Zr59B25Ti16 metallic glass by r2SCAN (remark: a learned potential made the glass; this method failed its lab check) -> sum of electronic and vibrational thermal conductivities at 300 K 4.49 W/m·K, thermal conductivity (electronic, 300 K) 3.94 W/m·K, vibrational contribution to the thermal conductivity at 300 K 0.55 W/m·K